Simulation summary

BiCaO3 (space group R3, no. 146)
functional: r2SCAN
bulk modulus: 115 GPa

NiGa4 (space group Im-3m)
functional: r2SCAN
wavelength (dip in reflectance): 650 nm
reflectance (dip in reflectance): 70 %

Ba7PtAu4 (space group Cm)
functional: r2SCAN
states at the Fermi level per eV per atom of its element (Ba 5d): 0.67
states at the Fermi level per eV per atom of its element (Pt 5d): 0.042
states at the Fermi level per eV per atom of its element (Au 5d): 0.022

HgCdZnMgSe4 (space group I-4, no. 82)
functional: Hartree-Fock
lowest optical phonon at the zone centre (negative if imaginary): 47.64 cm⁻¹

hexagonal MgB2, (10-10)-oriented surface, a half-occupied layer of Mg termination above B
functional: r2SCAN
work function: 3.99 eV

ZnGaInO4 (space group P2/m, no. 10), point defect V_{Ga}, an ordered alloy
functional: HSE06
remark: v_Ga can rearrange into a lower defect; shallow levels aren't counted
lowest stable charge: -3 e

Mg3P2 (space group P-3m1, no. 164)
functional: diffusion Monte Carlo on cohesion (with LDA's fixed nodes, against r2SCAN)
correction by diffusion Monte Carlo to the cohesive energy: -0.14 eV per atom

Ga2ZnTeSe3 (space group P1, no. 1)
functional: r2SCAN
powder d: 42.0 pm/V
largest d with pump and harmonic polarised alike: 65.9 pm/V
Miller ratio: 0.159 pm/V

Co4WMoHf6 (space group I4/mmm, no. 139)
functional: HSE06
volume: 16.5 Å³ per atom

RuMn4Nb (space group F-43m, no. 216)
functional: r2SCAN
absorption of a small sphere in water (400 to 700 nm): 8.9 μm²/μm³
absorption of a small sphere in water (700 to 1350 nm): 2.7 μm²/μm³

IrHfGe (space group Pnma, no. 62), (100)-oriented surface, 12.9 Å film
functional: LDA
remark: doubtful: it includes the strain energy of another functional's geometry
surface energy: 2.28 J/m²

Hf3BiSi3BO16 (space group P-4m2, no. 115), (112)-oriented surface
functional: r2SCAN+rVV10
surface energy: 2.08 J/m²

Pt2CrSi3 (space group Pmc21, no. 26)
functional: r2SCAN
shear modulus: 94.8 GPa
Young's modulus: 244 GPa
Poisson ratio: 0.29
density: 10.5 g/cm³
hydrostatic bulk modulus: 190 GPa
universal anisotropy index: 0.96

Pt4ScLa2Ge3 (space group P-4m2, no. 115)
functional: r2SCAN
field gradient Vzz (La): 6.25 ×10²¹ V/m²
quadrupole coupling size (La): 31.1 MHz
highest NQR line (La): 6.65 MHz
field gradient Vzz (Sc): 3.03 ×10²¹ V/m²
field gradient's asymmetry (Sc): 0.00

VP2 (space group C2/m, no. 12), +0.8% uniaxial strain along [001]
functional: PBEsol
lowest optical phonon at the zone centre (negative if imaginary): 222.2 cm⁻¹

AlAgNaF6 (space group C2, no. 5)
functional: r2SCAN
remark: doubtful: two programs disagree under PBEsol
density of states within about 0.2 eV of the Fermi level: 0.653 states/eV per atom

orthorhombic YF3(010) with a cubic CoSi(110) overlayer
functional: r2SCAN+rVV10
remark: this method failed a lab check: work of separation
work of separation: 0.268 J/m²

ordered Mg0.5Zn0.5O (space group Cmmm, no. 65), -1.5% biaxial strain in the (001) plane
functional: PBEsol
lowest optical phonon at the zone centre (negative if imaginary): 62.95 cm⁻¹
mean lattice thermal conductivity at 300 K: 25.11 W/(m K)
mean lattice thermal conductivity at 300 K with a single isotope of each element: 26.66 W/(m K)

PtRu2Ti (space group P4/mmm, no. 123)
functional: PET-OMat-S (machine-learned potential)
volume: 14.5 Å³ per atom

Mg3SnC4O12 (space group R32, no. 155)
functional: r2SCAN
energy above hull: 59 meV/atom
cohesive energy: 5.63 eV/atom
density: 3.43 g/cm³
formation energy with spin-orbit coupling: -1.980 eV/atom

Cu(111)/SnS monolayer
functional: r2SCAN+rVV10 with HSE06 band edges
remark: this method failed a lab check: a barrier's change between two contacts, against spectra
electron barrier: 0.891 eV
hole barrier: 1.247 eV

V2Mn12P7 (space group P-6)
functional: r2SCAN
log moment slope with log volume: 1.34
hydrostatic bulk modulus: 130 GPa

V2ZrLi3Se6 (space group C2/m, no. 12)
functional: r2SCAN shifted to the HSE06 gap
calculated onset above band gap: 0.11 eV
onset of direct absorption at 10 per μm: 1.38 eV
direct absorption at 589 nm: 0.47 per μm
efficiency of an ideal solar cell 0.5 μm thick by direct absorption: 26.4 %

Tb2Li3SbS6 (space group C2/m, no. 12)
functional: HSE06
remark: 4f levels left out
calculated least direct gap: 2.97 eV
calculated band gap with spin-orbit coupling: 2.56 eV
calculated least direct gap with spin-orbit coupling: 2.96 eV